Calculated properties

When the (10-10) surface of HfMnSb2 (P-3m1, #164) (6.9 Å thick layer) is calculated with r²SCAN, the magnetic moment is 0.97 μB/atom.
When Ag2Au3Ni3 (Fmm2, #42) is calculated with PBEsol (remark: doubtful), the magnetic moment is 0.12 μB/atom.